{"compound": "rhombohedral Cs2Ce(BO3)2", "space_group": "R-3m, no. 166", "method": "r²SCAN", "valence-band hole effective mass within the ab plane [m0]": 1.7}
{"compound": "monoclinic Tm4O4(BO3)Cl", "space_group": "P21/c, no. 14", "system": "O antisite on the Cl site", "method": "r2SCAN with HSE06 band edges", "remark": "4f levels left out", "double donor level (2+/+) above Ev [eV]": 0.52, "double donor level (2+/+) below Ec [eV]": 6.02, "donor level (+/0) above Ev [eV]": 1.74, "donor level (+/0) below Ec [eV]": 4.79, "acceptor level (0/-) above Ev [eV]": 1.76, "acceptor level (0/-) below Ec [eV]": 4.77}
{"compound": "FeAs2O7", "space_group": "C2", "method": "r2SCAN+U", "magnetization [T]": 0.38, "degree of spin polarisation at the Fermi energy [%]": 100}
{"compound": "T′-La2CuO4", "space_group": "I4/mmm", "method": "r²SCAN", "remark": "The state that began with all its spins parallel has lost its moments, and lies 41 meV per spin above this order in r2SCAN, which is far less than parallel spins do in the model. So its spins don't follow the model, and none of these values can be relied on", "TMF [K]": 309, "Curie–Weiss temperature [K]": -331, "magnon energy bandwidth [meV]": 484, "maximum magnon propagation speed [km/s]": 120}
{"compound": "tetragonal CsK2Cu2F7", "space_group": "I4/mmm, no. 139", "method": "r²SCAN", "first-neighbor distance r(Cu–F) [Å]": 1.91, "first-neighbor distance r(K–F) [Å]": 2.61, "first-neighbor distance r(Cs–F) [Å]": 2.96}
{"compound": "rhombohedral SrZrSb2", "space_group": "R3m, no. 160", "method": "r2SCAN+rVV10", "Vzz(Sr) [×10²¹ V/m²]": -4.40, "EFG asymmetry (Sr)": 0.00, "modulus of the strontium nuclear quadrupole coupling e²Qq/h [MHz]": 32.4, "highest nuclear quadrupole resonance frequency of strontium [MHz]": 5.41, "Vzz(Zr) [×10²¹ V/m²]": -3.56, "EFG asymmetry (Zr)": 0.00}
{"compound": "orthorhombic V3C", "space_group": "Pnma, no. 62", "method": "r²SCAN", "V 3d partial density of states at the Fermi level per eV per V atom": 0.98, "C 2p partial density of states at the Fermi level per eV per C atom": 0.077}
{"compound": "Dion–Jacobson RbNaCa2Nb4O13", "method": "r²SCAN", "DOS effective mass md* of the conduction band [m0]": 0.95, "conduction band effective density of states Nc at 300 K [cm⁻³]": 2.3e+19, "energy separation to the next conduction band [eV]": 0.02, "effective mass of a hole (m*h) [m0]": 3.5, "valence-band density-of-states effective mass [m0]": 8.9, "valence band effective density of states Nv at 300 K [cm⁻³]": 6.7e+20}